Simulation summary

| Compound | Symmetry | System | Theory | Remark | Result |
|---|---|---|---|---|---|
| FeAlTiTe4 | P3m1 | - | r2SCAN | - | heat of formation -0.44 eV atom⁻¹ |
| zinc blende GaP | F-43m | Zn replacing Ga | HSE06 | - | M_tot (q = -1) 0 μ_B |
| TlCuOsCl6 | C2 | - | r2SCAN+rVV10 | - | cell volume per atom 26.1 Å³/atom |
| MgCd2PClI2 | Pm | - | MACE-MPA-0 (machine-learned potential) | - | lowest Γ-point phonon frequency excluding acoustic modes (imaginary reported as negative) 34.14 cm^-1 |
| BaSrAuAl | R3m | - | r2SCAN+rVV10 | - | ρλ product along the least favorable axis 47.8 ×10⁻¹⁶ Ω m²; transport spin polarisation -13 % |
| Fm-3m SrF2(110) on I4/m Ba2CaWO6(112) | - | - | r2SCAN+rVV10 with HSE06 band edges | - | valence band lineup (SrF2 measured from Ba2CaWO6) -2.32 eV; conduction band lineup (SrF2 measured from Ba2CaWO6) 2.50 eV |
| Ti3In | Pm-3m | (111) facet, 9.5 Å thick film | HSE06 | doubtful: it includes the strain energy of another functional's geometry | specific surface energy 1.77 J/m² |
| Ag3RuO3F3 | R3 | 99Ru Mössbauer spectrum | r2SCAN | - | Ru isomer shift δ (vs. Ru metal) 0.12 mm/s; Ru quadrupole coupling constant -0.38 mm/s; principal component of the electric field gradient at the ruthenium site -4.89 ×10²¹ V/m²; (V_xx − V_yy)/V_zz at the Ru site 0.00 |
| TiAu2 | I4/mmm | - | r2SCAN | - | DOS(E_F) 0.41 per eV per atom |
| DyBr2Cl | C2/m | - | optB86b-vdW | - | cell volume per atom 33.0 Å³/atom |
| Ba2Sr3Sb4 | P21/c | (010) facet, Ba termination above Sr | r2SCAN+rVV10 | - | specific surface energy 0.63 J/m² |
| Cu12Hg5BeIn12S30 | P1 | - | r2SCANh | - | crystallographic density D_x 5.26 g/cm³; decomposition energy (negative if stable) 19 meV atom⁻¹ |
| Th6Mn23-type Y6Fe23 | Fm-3m | - | r2SCAN | - | calculated electronic band gap 0.00 eV |
| Zn3SiO5 | P21 | - | r2SCAN | without LO-TO splitting | highest-frequency Γ mode without LO–TO splitting 1015 cm^-1 |
| Mo2ZrVSe8 | Pmm2 | - | r2SCAN | doubtful: it includes the strain energy of another functional's geometry | heat of formation -0.84 eV atom⁻¹ |
| CaCu5O6 | P42/mmc | - | r2SCAN+U | - | crystallographic density D_x 5.75 g/cm³; decomposition energy (negative if stable) 111 meV atom⁻¹ |
| YFePdSi2 | I-4m2 | - | r2SCAN | - | Drude plasma frequency 2.69 eV; RMS Fermi velocity 2.64 ×10⁵ m/s; ρ·λ 19.1 ×10⁻¹⁶ Ω m²; minimum plasma frequency 2.62 eV; maximum Drude plasma frequency 2.81 eV; product of bulk resistivity and mean free path (ρ_0λ) along the optimal axis 18.3 ×10⁻¹⁶ Ω m² |
| Ag6SbAsS6 | R3 | electrons | r2SCAN + SOC | - | S (600 K, doping 1e+18 cm⁻³) -599 μV K⁻¹; S (600 K, doping 1e+19 cm⁻³) -402 μV K⁻¹; S (600 K, doping 1e+20 cm⁻³) -217 μV K⁻¹; S (600 K, doping 1e+21 cm⁻³) -80 μV K⁻¹ |
| SbAs3Se6 | P21/m | Sn on Sb's site, in the growth that favours it most | r2SCAN+rVV10 with HSE06 band edges | - | formation energy E_f of the defect with charge +1 for a Fermi level at the top of the valence band 0.80 eV; formation energy E_f of the defect with charge 0 for a Fermi level at the top of the valence band 0.67 eV; formation energy E_f of the defect with charge -1 for a Fermi level at the top of the valence band 0.67 eV |
| BaAu2P | I-4m2 | - | r2SCAN+rVV10 | - | ⟨q_Bader⟩(Ba) 1.35 e; ⟨q_Bader⟩(Au) -0.50 e; ⟨q_Bader⟩(P) -0.34 e |
| L21 TiFe2Ga | - | neutral Ga vacancy, vs. pure elements, 32 atoms/cell | BEEF-vdW | doubtful: it includes the strain energy of another functional's geometry | defect formation energy 4.11 eV |
| Sc4Te5S | C2/m | - | r2SCAN + SOC | The undoped crystal's own electrons and holes change the coefficient by 10 μV/K or more up to 10²¹ per cm³ at 300 K, up to 10²¹ at 600 K and up to 10²¹ at 900 K, and the second set's often at heavier doping and lower temperature too. Those values, of which some even have their sign reversed, hang on the overlap, and on giving electrons and holes the same relaxation time. r2SCAN can close a real gap | intrinsic thermopower along the second most conductive direction at 600 K -15 μV K⁻¹; intrinsic thermopower along the second most conductive direction at 900 K -30 μV K⁻¹ |
| a-Sb0.24Te0.28Se0.28S0.2 | - | - | r2SCAN+rVV10 | a learned potential made the glass; its conductivities tend to be high | Cahill–Pohl κ_min at room temperature 0.27 W m-1 K-1; κ_min (Cahill-Pohl, high-T limit) 0.27 W m-1 K-1; longitudinal elastic wave speed 2.30 km s⁻¹; shear sound velocity 1.28 km s⁻¹ |
| Sc2SbAsO6 | R3m | (10-10) plane strained biaxially by -1.6% | r2SCAN | - | cell volume per atom 14.4 Å³/atom |